Calculations on CrO$_7$P$_2$ (P2$_1$) with r²SCAN+U yield a net moment of 2.0 μB per formula unit.
Calculations on Hg$_7$Mg$_8$O$_{16}$Si (C2/m) with B3LYP yield a net moment of 0.00 μB per formula unit.
With LDA, we obtain for Co$_4$Pd (Immm) (remark: another spin order may be lower) a net moment of 6.99 μB per formula unit.
Calculations on Ag$_3$MgY$_4$ (Pmmm) with r2SCAN yield a net moment of 0.00 μB per formula unit.
Calculations on Sc6RuSn2 (P-62m) with r2SCAN yield a net moment of 0.98 μB per formula unit.
Calculations on Mn2IrCo2CuAl2 (P-4m2) with TASK (remark: another spin order may be lower) yield a net moment of 9.99 μB per formula unit.
With PBE, we obtain for Ca5Co2Hg (I4/mcm) (remark: another spin order may be lower) a net moment of 2.01 μB per formula unit.
Calculations on Cs$_2$F$_6$GaTl (Fm$\bar{3}$m) with PBEsol yield a net moment of 0.00 μB per formula unit.